Calculated properties

When Sr2InReO6 (P21/c) is calculated with r2SCAN meta-GGA, the Sr a-axis RMS displacement at 298 K is 0.086 Å, the root-mean-square displacement of strontium atoms along b at 298 K is 0.088 Å, the rms displacement of Sr along c at 298 K is 0.085 Å, the In a-axis RMS displacement at 298 K is 0.061 Å, the root-mean-square displacement of indium atoms along b at 298 K is 0.059 Å and the rms displacement of In along c at 298 K is 0.060 Å.

When monoclinic SrPd(SeO3)2 (C2/c, no. 15) is calculated with r2SCAN meta-GGA, the C11 is 52.6 GPa, the C12 is 31.2 GPa, the C13 is 40.0 GPa, the C22 is 101 GPa, the C23 is 47.0 GPa and the C33 is 86.4 GPa.